Simulation summary

compound & symmetry & theory & result \\
\hline
ZrReSn₂S₈ (zirconium rhenium tin sulfide) & No. 12 & HSEsol+SOC & volume 22 Å³ per atom \\
MgMn₂(PO₄)₂ & No. 1 & r2SCAN+U & formation energy -2.6 eV per atom \\